When Y$_{3}$AgCuAuTe$_{6}$ (P1, #1) is calculated with strained cells' levels (r²SCAN, without spin-orbit coupling), the holes' deformation potential is 1.7 eV. We ran strained cells' levels (r²SCAN, without spin-orbit coupling) on K$_{2}$ZnSe$_{2}$ (Ibam, #72) and found that its holes' deformation potential is 1.1 eV. When CaPbSnTe$_{3}$ (Imm2, #44) (temperature: 600, bands: hse06, carriers: holes, doping: 19) is calculated with strained cells' levels (r²SCAN, without spin-orbit coupling), the holes' deformation potential is 2.3 eV.